DFT results

Calculations on Hg2F5 (P-1) with r²SCAN yield an average QTAIM charge of Hg of 1.52 e and an average QTAIM charge of F of -0.61 e.